When stannite copper magnesium tin sulfide is calculated with DFT-r2SCAN, the E above hull is 19 meV atom⁻¹, the cohesive energy is 3.80 eV per atom, the crystallographic density Dx is 4.01 g cm⁻³ and the DFT+SOC formation energy is -0.730 eV per atom.
When barium ethanedioate in P-1, #2 is calculated with DFT-r2SCAN, the E above hull is 77 meV atom⁻¹, the cohesive energy is 6.06 eV per atom and the crystallographic density Dx is 3.73 g cm⁻³.